First-principles data

- monoclinic HgSnS3 in P2_1/m, #11: HSE06 (remark: or more) HSE06 hole effective mass along the heaviest direction 50 m_e
- monoclinic Hf3Zr2TaN6 in C2/m, #12: r²SCAN visible light transmittance of a 10 nm film 47 %, energy width ΔE of the hyperbolic window 0.00 eV, average interband ε₂ between 800 and 2500 nm 43